At the r2SCAN+D3(BJ) level, In6PAs5 in C222 shows a ΔHf of -0.37 eV/atom.
At the GGA-PBEsol level, Y2SnS in R-3m, rhombohedral shows a ΔHf of -1.43 eV/atom.
At the HSE06 level, WRu in Pmma, orthorhombic (remark: doubtful: it includes the strain energy of another functional's geometry) shows a ΔHf of 0.10 eV/atom.
At the r²SCAN level, Y2ScAg in Imm2, orthorhombic shows a ΔHf of -0.10 eV/atom.
At the LDA level, CsNaTlPO4 in I-4, tetragonal (remark: doubtful: it includes the strain energy of another functional's geometry) shows a ΔHf of -2.08 eV/atom.
According to GGA-PBEsol, Fe7Co5PtNi in P4mm has a ΔHf of -0.02 eV/atom.
At the GGA-PBEsol level, Hf2NiSi2 in Immm shows a ΔHf of -0.91 eV/atom.
According to r²SCAN, Ti5C4N in R-3m, rhombohedral has a ΔHf of -1.19 eV/atom.
According to r²SCAN, Zr2Ta4Al7 in R-3m has a ΔHf of -0.43 eV/atom.
At the r²SCAN level, SrMg2TeO6 in C2/m shows a ΔHf of -2.38 eV/atom.
At the HSE06 level, YBiO2Se in Cmcm shows a ΔHf of -2.08 eV/atom.
At the optPBE-vdW level, CaMg2Rh in Pnma (remark: doubtful: it includes the strain energy of another functional's geometry) shows a ΔHf of -0.43 eV/atom.
According to r²SCAN, Ca3Pd4Zn2 in C2/m has a ΔHf of -0.67 eV/atom.
At the RPA@r2SCAN level, IrBO3 in R-3c (remark: doubtful: it includes the strain energy of another functional's geometry) shows a ΔHf of -1.58 eV/atom.
According to r2SCAN+rVV10, Tl4UPu3Te8 in R-3m, rhombohedral has a ΔHf of -1.00 eV/atom.
According to AM05, SnGe5Se5Te in P2/m, monoclinic has a ΔHf of -0.22 eV/atom.